## Rb3PbMn2F9 [P4/mmm]
PBE+U results
net moment: 0.00 μB/formula unit

## Eu$_4$Se$_3$F$_4$ [Amm2]
r²SCAN results
remark: the magnetic order is undecided
magnetic moment: 0.00 μB per formula unit

## MnAl [Pm-3m]
PBEsol+U results
remark: another spin order may be lower
total magnetic moment: 1.85 μB per formula unit

## Pd2FeCo [Imm2]
HSE results
remark: another spin order may be lower
net moment per formula unit: 6.12 μB

## Co$_4$CuNiAl$_2$ [Cmmm]
GGA-PBEsol results
remark: another spin order may be lower
total magnetic moment per formula unit: 4.71 μB

## TaCo$_2$Al$_2$ [Fmmm]
rVV10+SOC results
remark: another spin order may be lower
total spin moment: 2.67 μB per formula unit

## FeCoP [Pnma]
MS2 results
net moment: 2.06 μB/formula unit

## FrRuF$_6$ [R$\bar{3}$m]
HISS results
remark: other calculations of this phase find no net moment
net moment: 3.00 μB/formula unit

## La$_2$O$_2$(CO$_3$) [Imm2]
r²SCAN results
magnetic moment: 0.00 μB per formula unit

## ScHf$_3$N$_5$ [R$\bar{3}$m]
r²SCAN results
total magnetic moment: 0.00 μB per formula unit

## Cs2RbCaCl5 [Pmc21]
r2SCAN+rVV10 results
net magnetic moment: 0.00 μB per formula unit

## BN [Amm2]
r2SCAN+D4 results
total spin moment: 0.00 μB/formula unit

## ThMn2Al3 [P6/mmm]
r²SCAN results
total magnetic moment per formula unit: 6.70 μB

## NpAl2 [P6/mmm]
HSE12s results
remark: another spin order may be lower
net magnetic moment: 4.61 μB per formula unit

## FeCo$_3$ [Pm$\bar{3}$m]
WC results
total spin moment: 7.35 μB per formula unit

## Zr3Ti2Ga3 [P63/mcm]
GGA-PBE results
total magnetic moment per formula unit: 0.00 μB